Calculated properties

We ran r2SCAN+rVV10 on Sr₄P₂IBr [R3̄m] and found that its formation energy relative to the convex hull is 1 meV per atom, its E_coh per atom is 3.98 eV/atom, its mass density is 3.93 g cm⁻³ and its ΔH_f (incl. SOC) is -1.751 eV/atom.

When Sr2AlGeP [P21/m] is calculated with r2SCAN+rVV10, the formation energy relative to the convex hull is 47 meV per atom, the E_coh per atom is 3.92 eV/atom and the mass density is 3.58 g cm⁻³.

When RbZn4Sb3O12 [R3] is calculated with DFT (r2SCAN), the formation energy relative to the convex hull is 0.0 meV per atom, the E_coh per atom is 4.09 eV/atom, the mass density is 5.94 g cm⁻³ and the ΔH_f (incl. SOC) is -1.667 eV/atom.

When Rb2GeI2Cl2 [I4/mmm] is calculated with r2SCAN+rVV10, the formation energy relative to the convex hull is 0.0 meV per atom, the E_coh per atom is 3.06 eV/atom, the mass density is 3.83 g cm⁻³ and the ΔH_f (incl. SOC) is -1.443 eV/atom.

When C₁₂H₂₀O₂ [P2₁] is calculated with r2SCAN+rVV10, the formation energy relative to the convex hull is 131 meV per atom, the E_coh per atom is 4.47 eV/atom and the mass density is 1.23 g cm⁻³.

When the rubidium lead hafnium oxide Rb₂PbHf₃O₈ [R3m] is calculated with DFT (r2SCAN), the formation energy relative to the convex hull is 62 meV per atom, the E_coh per atom is 6.22 eV/atom, the mass density is 7.04 g cm⁻³ and the ΔH_f (incl. SOC) is -2.904 eV/atom.

We ran r2SCAN+U on the cesium lead neptunium chloride CsPb₂NpCl₈ [P1̄] and found that its formation energy relative to the convex hull is 81 meV per atom and its mass density is 4.29 g cm⁻³.

We ran r2SCAN+rVV10 on CaRb₂GeI₆ [Fm3̄m] and found that its formation energy relative to the convex hull is 80 meV per atom, its E_coh per atom is 2.94 eV/atom, its mass density is 4.03 g cm⁻³ and its ΔH_f (incl. SOC) is -1.260 eV/atom.

Experimentally, Na3AlAs2 (Ibam) has a density of 2.8 g/cm³ (orthorhombic, calculated from lattice parameters, X-ray). We ran DFT (r2SCAN) on the sodium aluminum arsenide Na₃AlAs₂ [Ibam] and found that its formation energy relative to the convex hull is 0.0 meV per atom, its E_coh per atom is 2.76 eV/atom and its mass density is 2.82 g cm⁻³.

When the lithium thallium lead chloride LiTlPbCl₆ [P3̄1c] is calculated with r2SCAN+rVV10, the formation energy relative to the convex hull is 20 meV per atom, the E_coh per atom is 3.02 eV/atom, the mass density is 4.48 g cm⁻³ and the ΔH_f (incl. SOC) is -1.311 eV/atom.

We ran r2SCAN+rVV10 on C₁₁H₅AuCl₂F₅N [P1̄] and found that its formation energy relative to the convex hull is 318 meV per atom, its E_coh per atom is 4.91 eV/atom, its mass density is 2.69 g cm⁻³ and its ΔH_f (incl. SOC) is -0.424 eV/atom.

When C₁₄H₂₈N₂O₆ [P1̄] is calculated with r2SCAN+rVV10, the formation energy relative to the convex hull is 130 meV per atom, the E_coh per atom is 4.38 eV/atom and the mass density is 1.37 g cm⁻³.

When the potassium copper chromium fluoride KCuCrF₆ [Pnma] is calculated with r2SCAN+U, the formation energy relative to the convex hull is 0.0 meV per atom and the mass density is 3.69 g cm⁻³.

When Ba3PbTa2O9 [P-3m1] is calculated with DFT (r2SCAN), the formation energy relative to the convex hull is 50 meV per atom, the E_coh per atom is 6.33 eV/atom, the mass density is 7.86 g cm⁻³ and the ΔH_f (incl. SOC) is -2.942 eV/atom.

We ran r2SCAN+rVV10 on C₁₇H₁₄S [P1̄] and found that its formation energy relative to the convex hull is 143 meV per atom, its E_coh per atom is 5.21 eV/atom and its mass density is 1.39 g cm⁻³.

Experiment gives MgSO4 (orthorhombic, Cmcm) a density of 2.96 g/cm³. Experiment gives MgSO4 (phase not stated) a cohesive energy of 4.668 eV per atom (from formation enthalpy). We ran DFT (r2SCAN) on MgSO₄ [I4₁/amd] and found that its formation energy relative to the convex hull is 73 meV per atom, its E_coh per atom is 4.72 eV/atom and its mass density is 3.27 g cm⁻³.

We ran r2SCAN+U on the sodium molybdenum fluoride Na₅Mo₂F₁₃ [C2/m] and found that its formation energy relative to the convex hull is 0.0 meV per atom and its mass density is 3.59 g cm⁻³.

When RhSF [P2₁/c] is calculated with DFT (r2SCAN), the formation energy relative to the convex hull is 90 meV per atom, the E_coh per atom is 4.22 eV/atom and the mass density is 5.90 g cm⁻³.

We ran r2SCAN+rVV10 on ScGdH₂Br₄ [P6̄m2] and found that its formation energy relative to the convex hull is 23 meV per atom, its E_coh per atom is 4.00 eV/atom and its mass density is 5.19 g cm⁻³.

We ran r2SCAN+rVV10 on the thallium barium tantalum sulfide TlBaTaS₄ [P2₁/m] and found that its formation energy relative to the convex hull is 27 meV per atom, its E_coh per atom is 5.01 eV/atom, its mass density is 5.22 g cm⁻³ and its ΔH_f (incl. SOC) is -1.384 eV/atom.

We ran r2SCAN+rVV10 on the rubidium neodymium bismuth sulfide Rb₃NdBi₂S₆ [C2/m] (remark: 4f levels left out) and found that its formation energy relative to the convex hull is 0.0 meV per atom and its mass density is 4.89 g cm⁻³.

Experimentally, N3H13S2O8 (letovicite, C2/c) has a density of 1.83 g/cm³ (artificial). We ran r2SCAN+rVV10 on N₃H₁₃S₂O₈ [C2] and found that its formation energy relative to the convex hull is 13 meV per atom, its E_coh per atom is 3.80 eV/atom and its mass density is 1.86 g cm⁻³.

We ran DFT (r2SCAN) on LiCa3P2H [Pnma] and found that its formation energy relative to the convex hull is 0.0 meV per atom, its E_coh per atom is 3.59 eV/atom and its mass density is 2.33 g cm⁻³.

We ran r2SCAN+rVV10 on Cd₂AsCl [Pmma] and found that its formation energy relative to the convex hull is 43 meV per atom, its E_coh per atom is 2.35 eV/atom and its mass density is 4.87 g cm⁻³.